{"compound": "Mg6Cu2In", "space_group": "No. 71", "method": "DFT-r2SCAN", "interband ε2 (3 eV)": 5.2, "interband ε2 (5 eV)": 1.8}
{"compound": "Zn6S5Se", "space_group": "No. 156", "method": "DFT-r2SCAN", "lowest optical phonon at the zone centre (negative if imaginary) [cm⁻¹]": 39.57, "mean lattice thermal conductivity at 300 K [W/(m K)]": 18.56, "lattice thermal conductivity across the c axis at 300 K [W/(m K)]": 20.42, "mean lattice thermal conductivity at 300 K with a single isotope of each element [W/(m K)]": 19.58}
{"compound": "Ba2Lu2O5", "space_group": "Ima2", "method": "DFT-r2SCAN", "mean phonon frequency (Ba) [cm-1]": 104, "mean phonon frequency (Lu) [cm-1]": 140, "mean phonon frequency (O) [cm-1]": 350}
{"compound": "BaCuBS3", "space_group": "C2/m", "method": "DFT-r2SCAN", "distance to the next valence band [eV]": 0.19}
{"compound": "alpha-CuMoO4", "space_group": "P-1", "method": "DFT-r2SCAN", "electron mass (at 7° from a) [m_e]": 6.3, "electron mass (at 10° from c) [m_e]": 9.0}
{"compound": "Mg2NiO4", "space_group": "No. 74", "method": "r2SCAN+U", "energy above hull [meV/atom]": 95, "density [g/cm³]": 4.05}
{"compound": "Tl4IrO4", "space_group": "No. 12", "method": "DFT-r2SCAN", "energy of formation [eV/atom]": -0.70}
{"compound": "CuPt-type InGaP2", "system": "mobile electrons", "method": "HSE06+SOC", "Seebeck coefficient at 600 K (doping 1e+18 per cm³) [μV/K]": -324, "Seebeck coefficient at 600 K (doping 1e+19 per cm³) [μV/K]": -151, "Seebeck coefficient at 600 K (doping 1e+20 per cm³) [μV/K]": -84}
{"compound": "Ba2IrSi", "space_group": "P-3m1", "method": "DFT-r2SCAN", "reflectance (450 nm) [%]": 41, "reflectance (550 nm) [%]": 45, "reflectance (633 nm) [%]": 44, "reflectance (650 nm) [%]": 44}
{"compound": "Nb5Mn4Pd", "space_group": "No. 5", "method": "DFT-r2SCAN", "bulk modulus [GPa]": 145}
{"compound": "HfZrRh4Zn2", "space_group": "No. 123", "method": "DFT-r2SCAN", "remark": "metallic, and in good metals electrons carry most of the heat", "bulk over shear modulus": 2.55, "longitudinal sound speed [km/s]": 5.18, "transverse sound speed [km/s]": 2.63, "mean sound speed [km/s]": 2.95, "Debye temperature [K]": 354, "minimum lattice thermal conductivity [W/(m K)]": 0.95}
{"compound": "La4IrO7", "space_group": "No. 12", "method": "DFT-r2SCAN", "site moments (Ir) [μB]": 0.17}
{"compound": "SnGe4Se5", "space_group": "R3m", "method": "r2SCAN+rVV10", "volume [Å³/atom]": 23.8}
{"compound": "NbOF3", "space_group": "No. 39", "system": "at 300 K", "method": "r2SCAN+rVV10", "lattice thermal conductivity (a) [W/(m K)]": 4.4, "lattice thermal conductivity (b) [W/(m K)]": 1.5, "lattice thermal conductivity (c) [W/(m K)]": 6.1}
{"compound": "gamma-Ge3N4", "space_group": "Fd-3m", "method": "r2SCAN-L", "calculated least direct gap [eV]": 2.27}
{"compound": "NiSb2O4", "space_group": "No. 135", "system": "at 300 K", "method": "r2SCAN+U", "cubic forces at classical thermal displacements percent of harmonic": 16, "four phonon percent of heat carrying phonons scattering": 24, "tunnelling percent of conductivity": 10}
{"compound": "Rb4OI2", "space_group": "No. 139", "method": "DFT-r2SCAN", "volume [Å³/atom]": 40.4}
{"compound": "La5RuTe4", "space_group": "I4/m", "method": "r2SCAN+rVV10", "interband ε2 (3 eV)": 10, "interband ε2 (5 eV)": 10}
{"compound": "β-AgVO3", "space_group": "No. 8", "system": "at 300 K", "method": "DFT-r2SCAN", "frequency below which heat is carried (50%) [cm-1]": 166, "frequency below which heat is carried (90%) [cm-1]": 627}
{"compound": "CaAg11Al", "space_group": "No. 12", "method": "DFT-r2SCAN", "electrons per atom (filled shells, Ag 4d)": 9.9, "band centre from the Fermi level (filled shells, Ag 4d) [eV]": -4.91, "electrons per atom (filled shells, Al 3p)": 2.8, "band centre from the Fermi level (filled shells, Al 3p) [eV]": -3.19}
{"compound": "alpha-MoO3", "system": "mobile electrons", "method": "r2SCAN+SOC", "Seebeck coefficient at 300 K (doping 1e+18 per cm³) [μV/K]": -605, "Seebeck coefficient at 300 K (doping 1e+19 per cm³) [μV/K]": -407, "Seebeck coefficient at 300 K (doping 1e+20 per cm³) [μV/K]": -215, "Seebeck coefficient at 300 K (doping 1e+21 per cm³) [μV/K]": -65}
{"compound": "BaCu2Sb2", "space_group": "No. 139", "method": "DFT-r2SCAN", "states at the Fermi level per eV per atom of its element (Ba 5d)": 0.14, "states at the Fermi level per eV per atom of its element (Cu 3d)": 0.11, "states at the Fermi level per eV per atom of its element (Sb 5s)": 0.023, "states at the Fermi level per eV per atom of its element (Sb 5p)": 0.34}
{"compound": "Ti4WBi2", "space_group": "No. 140", "method": "DFT-r2SCAN", "states at the Fermi level [per eV per atom]": 0.38}
{"compound": "TaV5Mo6", "space_group": "No. 71", "method": "DFT-r2SCAN", "wavelength (dip in reflectance) [nm]": 430, "reflectance (dip in reflectance) [%]": 55}
{"compound": "tetragonal AlGaAs2(100) [zincblende (110)] grown on tetragonal AgInS2(110)", "method": "r2SCAN+rVV10 with HSE06 band edges", "remark": "not checked against measurements", "valence offset (film less substrate) [eV]": 0.79, "conduction offset (film less substrate) [eV]": 1.09}
{"compound": "CaMnSi2O6", "space_group": "No. 148", "system": "-2% uniaxial strain along [11-20]", "method": "DFT-r2SCAN", "lowest optical phonon at the zone centre (negative if imaginary) [cm⁻¹]": 133.5}
{"compound": "MgWO4", "space_group": "No. 13", "system": "hole carriers", "method": "r2SCAN+SOC", "Seebeck coefficient at 300 K (doping 1e+18 per cm³) [μV/K]": 619, "Seebeck coefficient at 300 K (doping 1e+19 per cm³) [μV/K]": 422, "Seebeck coefficient at 300 K (doping 1e+20 per cm³) [μV/K]": 235, "Seebeck coefficient at 300 K (doping 1e+21 per cm³) [μV/K]": 113}
{"compound": "Ba3Fe(BO3)3", "space_group": "No. 148", "method": "r2SCAN+U", "bulk over shear modulus": 2.06, "longitudinal sound speed [km/s]": 5.51, "transverse sound speed [km/s]": 2.99, "mean sound speed [km/s]": 3.34, "Debye temperature [K]": 419, "minimum lattice thermal conductivity [W/(m K)]": 1.1}
{"compound": "Sr3InO", "space_group": "No. 15", "method": "r2SCAN+rVV10", "mean Bader basin volume (Sr) [Å³]": 24.1, "mean Bader basin volume (In) [Å³]": 69.1, "mean Bader basin volume (O) [Å³]": 17.8}
{"compound": "NiTiO3", "space_group": "No. 1", "method": "r2SCAN+U shifted to the HSE06 gap", "onset of direct absorption at 1 per μm [eV]": 3.34, "calculated onset above band gap [eV]": 0.38, "onset of direct absorption at 10 per μm [eV]": 4.31, "direct absorption at 589 nm [per μm]": 0.00, "efficiency of an ideal solar cell 0.5 μm thick by direct absorption [%]": 2.0}
{"compound": "HfNiGe", "space_group": "No. 186", "method": "r2SCAN+rVV10", "energy of formation [eV/atom]": -0.79}
{"compound": "Sc4In2O", "space_group": "No. 139", "method": "r2SCAN+rVV10", "calculated band gap [eV]": 0.00}